CaPb4Se5 (I4/m), temperature: 300 / Boltzmann equation in r²SCAN+rVV10 / mean κ_lat at T = 300 K obtained by solving the phonon Boltzmann equation with r2SCAN force constants 1.49 W m-1 K-1 / lowest directional κ_L at 300 K (r2SCAN, phonon BTE) 1.44 W m-1 K-1 / highest-to-lowest directional ratio of lattice thermal conductivity κ_l at 300 K obtained by solving the BTE with r2SCAN force constants 1.11 / average phonon linewidth-to-frequency ratio at 300 K from the Boltzmann transport equation with r2SCAN 6.02 % / fractional contribution of intermode tunnelling to κ_ph at T = 300 K from the phonon Boltzmann equation in r2SCAN 16.58 %